At the r2SCAN with HSE06 band edges level, the V_O defect in β-dicalcium silicate (Wyckoff position 4e at (0.15, 0.17, 0.14)) shows an emission width at 300 K (hole capture at charge -1) of 0.68 eV.
At the r2SCAN with HSE06 band edges level, N on O's site in CaAl4O7 (C2/c) (site 8f at 0.19 0.44 0.08) shows an emission width at 300 K (electron capture at charge 0) of 0.84 eV.
At the r2SCAN+rVV10 with HSE06 band edges level, Se vacancy in GaSe (P-6m2) (site 2g at 0 0 0.35) shows an emission width at 300 K (hole capture at charge -1) of 0.32 eV.
According to r2SCAN with HSE06 band edges, the Cl_O defect in calcium metavanadate (C2/m, no. 12) (atomic position 4i: 0.09, 0, 0.73) has an emission width at 300 K (hole capture at charge 0) of 0.61 eV.
According to r2SCAN+rVV10 with HSE06 band edges, the V_P defect in CuP2Se (Pbca, no. 61) (direct coordinates 0.2 0.52 1.0, Wyckoff symbol 8c) (remark: further charges may be stable) has an emission width at 300 K (hole capture at charge -2) of 0.30 eV.
At the r2SCAN with HSE06 band edges level, the Ni_Sr defect in BaSr2O3 (P-3m1, no. 164) shows an emission width at 300 K (hole capture at charge -1) of 0.72 eV.
According to DD-RSH-CAM, the F_Te defect in 2H-molybdenum ditelluride has an emission width at 300 K (electron capture at charge +1) of 0.28 eV.
At the r2SCAN with HSE06 band edges level, the Mo_V defect in zinc metavanadate (Pbcn, no. 60) (remark: further charges may be stable) shows an emission width at 300 K (hole capture at charge 0) of 0.61 eV.
At the r2SCAN with HSE06 band edges level, the Fe_Zn defect in ordered Cd0.2Zn0.8Se (I-4m2, no. 119) (Wyckoff position 4e at (0, 0, 0.39)) shows an emission width at 300 K (electron capture at charge +1) of 0.26 eV.
At the r2SCAN with HSE06 band edges level, the Lu_Ba defect in Ba3Lu4O9 (R32, no. 155) (position 3a, x/a = 0, y/b = 0, z/c = 0) (remark: The perfect crystal gains by a distortion that a defect or a carrier set off in another calculation, so it is probably unstable at 0 K, and these numbers are for the undistorted form; From another starting structure this defect rearranged the whole cell, so a lower form exists, its energies are upper limits, and its levels may be wrong) shows an emission width at 300 K (hole capture at charge 0) of 0.44 eV.
At the r2SCAN with HSE06 band edges level, the Cd_i defect in Na6CdCl8 (Fm-3m, no. 225) (remark: further charges may be stable) shows an emission width at 300 K (hole capture at charge +1) of 0.66 eV.
At the r2SCAN with HSE06 band edges level, interstitial Fe in ZrO2 (P42/nmc) (remark: further charges may be stable) shows an emission width at 300 K (electron capture at charge +3) of 0.63 eV.
At the r2SCAN with HSE06 band edges level, the Na_Ba defect in NaBa4Sb3O12 (Im-3m, no. 229) (remark: further charges may be stable) shows an emission width at 300 K (electron capture at charge 0) of 0.62 eV.
At the r2SCAN with HSE06 band edges level, the V_H defect in K2MgH4 (I4/mmm, no. 139) (Wyckoff position 4e at (0, 0, 0.15)) shows an emission width at 300 K (hole capture at charge 0) of 0.65 eV.
At the r2SCAN+rVV10 with HSE06 band edges level, the S_Sn defect in 2H-tin disulfide (P-3m1, no. 164) (remark: further charges may be stable) shows an emission width at 300 K (electron capture at charge +1) of 0.30 eV.
According to r2SCAN with HSE06 band edges, the Mg_Pr defect in cuspidine-type Pr4Ga2O9 (Wyckoff position 4e at (0.17, 0.62, 0.57)) has an emission width at 300 K (electron capture at charge 0) of 0.75 eV.
According to r2SCAN+rVV10 with HSE06 band edges, the Ga_Cu defect in chalcopyrite copper gallium telluride (I-42d, no. 122) (remark: further charges may be stable) has an emission width at 300 K (hole capture at charge +1) of 0.27 eV.
According to r2SCAN+rVV10 with HSE06 band edges, N on S's site in Ga2TeS4 (I4/m) (remark: further charges may be stable) has an emission width at 300 K (electron capture at charge 0) of 0.38 eV.
At the r2SCAN+rVV10 with HSE06 band edges level, the H_i defect in Te2O3F2 (P-1, no. 2) shows an emission width at 300 K (hole capture at charge 0) of 0.82 eV.
At the r2SCAN with HSE06 band edges level, Co on Al's site in CaAlSiO4F (C2/c) (remark: further charges may be stable) shows an emission width at 300 K (electron capture at charge +1) of 0.67 eV.
According to r2SCAN+rVV10 with HSE06 band edges, Ga on Te's site in AgGaTe2 (I-42d) (remark: further charges may be stable) has an emission width at 300 K (electron capture at charge 0) of 0.23 eV.
At the r2SCAN+rVV10 with HSE06 band edges level, the F_Te defect in wurtzite magnesium telluride (remark: further charges may be stable) shows an emission width at 300 K (hole capture at charge -1) of 0.52 eV.
At the r2SCAN+rVV10 with HSE06 band edges level, the P_S defect in RhSF (P3m1, no. 156) shows an emission width at 300 K (hole capture at charge -1) of 0.34 eV.
According to r2SCAN with HSE06 band edges, the Ga_N defect in La2GaN3 (C2/c, no. 15) (Wyckoff position 4e at (0, 0.99, 0.25)) (remark: further charges may be stable) has an emission width at 300 K (hole capture at charge +1) of 0.42 eV.
According to r2SCAN with HSE06 band edges, the C_P defect in orthorhombic cadmium diphosphide (position 4a, x/a = 0.01, y/b = 0.73, z/c = 0.15) has an emission width at 300 K (electron capture at charge 0) of 0.28 eV.
According to r2SCAN with HSE06 band edges, the Ca_In defect in CaIn2F8 (C2/m, no. 12) (remark: further charges may be stable) has an emission width at 300 K (electron capture at charge 0) of 1.01 eV.
According to r2SCAN with HSE06 band edges, the V_Fe defect in FeSi4P4 (P1, no. 1) has an emission width at 300 K (hole capture at charge -1) of 0.23 eV.
At the r2SCAN with HSE06 band edges level, Al on Si's site in Ca2SiS4 (Pnma) shows an emission width at 300 K (electron capture at charge 0) of 0.54 eV.
According to r2SCAN with HSE06 band edges, Al vacancy in BaAl4S7 (Pmn21) (site 4b at 0.25 0.18 0.42) has an emission width at 300 K (electron capture at charge -2) of 0.42 eV.
At the r2SCAN with HSE06 band edges level, the B_Si defect in sillimanite (Al2SiO5) (remark: further charges may be stable) shows an emission width at 300 K (electron capture at charge 0) of 0.73 eV.
According to r2SCAN with HSE06 band edges, the Si_N defect in beta-germanium nitride (P6_3/m, no. 176) (Wyckoff site 6h, x = 0.33, y = 0.3, z = 0.25) has an emission width at 300 K (hole capture at charge -1) of 0.54 eV.
According to r2SCAN with HSE06 band edges, the H_i defect in ErMoO4Cl (C2/m, no. 12) has an emission width at 300 K (hole capture at charge 0) of 0.75 eV.